compound  symmetry  case  functional  remark  net magnetic moment [μB/atom]
trimanganese silicide  Pm-3n, cubic  lattice fixed to that of Mo3Si  LDA  -  1.13
LaCoC  P42/mmc, tetragonal  -  GGA-PBEsol  -  0.00
cordylite (NaBaCe2(CO3)4F)  -  -  r2SCAN+U  the magnetic order is undecided  0.10
MnNi6Zn  P-6m2, hexagonal  uniaxial [1-100] strain of -3.6%  r²SCAN  -  0.88
KFeF6  R-3m, rhombohedral  -  HSE  -  0.38
GeSiSe3  C2/m, monoclinic  -  HSE06+D3  -  0.00
Nb2Fe5AlB2  P4/mbm  -  r²SCAN  -  0.09
KMnInF6  P-31c, trigonal  -  r2SCAN+U  -  0.56
MnTe  F-43m  -  r²SCAN  -  2.50
NaBeAs  P63/mmc, hexagonal  -  r2SCAN+rVV10  -  0.00
HgGaSbTe  Pmm2  -  r2SCAN+rVV10  -  0.00
Ag2RuCl6  P-1, triclinic  -  r2SCAN+rVV10  -  0.00